Calculated properties

Crystal & Space group & Theory & Result \\
\hline
hcp aluminum & - & PBEsol & unit cell volume 32.71 Å³; number of atoms in the cell 2; volume per atom 16.36 Å³ \\
Ba2SrTiSn2O9 & P-3m1 & AM05 & volume of the unit cell 200.1 Å³; number of formula units Z 1; volume per atom 13.34 Å³ \\
Rb$_2$Zn$_3$Te$_2$Se$_2$ & C2, monoclinic & HSE06 & volume of the conventional unit cell (18 atoms) 545.2 Å³ \\
In$_4$P$_3$As & Amm2, orthorhombic & PBEsol & unit-cell volume 417.0 Å³; number of formula units Z 2 \\
CsICl$_6$ & R$\bar{3}$, rhombohedral & PET-MAD-S 1.6 (machine-learned potential) & volume of the unit cell (hexagonal axes) 770.7 Å³; number of formula units Z 3; volume per atom 32.11 Å³ \\
LiAgB$_2$S$_4$ & I$\bar{4}$, tetragonal & PET-OMat-S+D3(BJ) (machine-learned potential) & cell volume V (16 atoms) 240.9 Å³ \\
Hf$_2$WAu & P4/mmm, tetragonal & HSE12s & unit cell volume (Z = 1) 76.12 Å³; volume per atom 19.03 Å³ \\
Ta4ReWMnFe & Pmm2 & PET-OMat-S (machine-learned potential) & volume of the conventional unit cell 375.1 Å³; number of formula units Z 3; volume per atom 15.63 Å³ \\
IrO$_2$ (iridium oxide) & P4$_2$/mnm, tetragonal & TM & cell volume 64.76 Å³; number of formula units Z 2 \\
SmCrC$_2$ & Amm2, orthorhombic & r²SCAN & unit-cell volume 108.3 Å³; number of atoms in the cell 8 \\
La$_7$Ga$_{16}$RuO$_{36}$ & P1, triclinic & r²SCAN & cell volume V 769.2 Å³; number of atoms in the cell 60; volume per atom 12.82 Å³ \\
InAl$_2$GaP$_3$As & Pm, monoclinic & PET-OMat-S (machine-learned potential) & unit cell volume 182.6 Å³; number of formula units Z 1 \\
Bi$_2$Se$_3$ (bismuth selenide) & P2$_1$/c, monoclinic & r2SCAN+rVV10 & cell volume V (20 atoms) 593.0 Å³; volume per atom 29.65 Å³ \\
Sr$_2$MnReSb$_4$ & I$\bar{4}$m2, tetragonal & PBE & cell volume (Z = 2) 430.4 Å³ \\
La$_2$MnO$_4$ & Fmmm, orthorhombic & r²SCAN & unit cell volume (Z = 4) 393.2 Å³ \\
Cd6S3Se2Te & P-4m2 & PET-OMat-S (machine-learned potential) & cell volume V 347.5 Å³; number of formula units Z 1 \\
Y$_2$Mn$_3$Fe & R$\bar{3}$m, rhombohedral & r²SCAN & volume of the unit cell (hexagonal axes) 348.5 Å³; number of formula units Z 3; volume per atom 19.36 Å³ \\
MnMg3Se4 & P-42m & HISS & unit cell volume (Z = 1) 209.2 Å³ \\
TiWN$_3$ & R3m, rhombohedral & r²SCAN & volume of the unit cell (hexagonal axes) 1782 Å³; number of formula units Z 36; volume per atom 9.900 Å³ \\
RuBe & Pm$\bar{3}$m, cubic & r²SCAN & unit cell volume 21.26 Å³; number of formula units Z 1 \\
LuZrF$_6$ & Fm$\bar{3}$m, cubic & r²SCAN & cell volume (Z = 4) 617.6 Å³ \\
CuGe2P3 & Cc & r²SCAN & unit cell volume (24 atoms) 458.6 Å³ \\
Eu$_2$Ag$_{12}$As$_7$ & P$\bar{6}$, hexagonal & PBE+U & unit cell volume 431.8 Å³; number of atoms in the cell 21 \\
FeInF$_5$ & C2/c, monoclinic & r2SCAN+U & cell volume V 390.6 Å³; number of atoms in the cell 28; volume per atom 13.95 Å³ \\
LaPt$_2$Au & P4/mmm, tetragonal & LDA & cell volume (Z = 1) 74.10 Å³ \\
SrCa$_2$As$_2$ & P$\bar{3}$m1, trigonal & PBEsol & unit cell volume 148.3 Å³; number of atoms in the cell 5 \\
Li$_2$InAlTe$_4$ & C2, monoclinic & r2SCAN+rVV10 & conventional cell volume 999.0 Å³; number of formula units Z 4; volume per atom 31.22 Å³ \\
GeSi3 & C2/m & PBE & volume of the unit cell 340.3 Å³; number of formula units Z 4 \\
K$_3$Sr$_{16}$Sm$_5$As$_2$S$_{22}$ & Cm, monoclinic & r2SCAN+rVV10 & unit cell volume 2592 Å³; number of formula units Z 2 \\
MgTe (magnesium telluride) & F$\bar{4}$3m, cubic & HISS & unit cell volume (8 atoms) 268.4 Å³ \\
Sc$_4$In$_4$Te$_3$Se$_5$ & Cm, monoclinic & PBEsol & volume of the unit cell (32 atoms) 839.8 Å³; volume per atom 26.24 Å³ \\
CuAl4MnSe8 & R3m & PBEsol & volume of the conventional unit cell (hexagonal axes, 42 atoms) 861.8 Å³ \\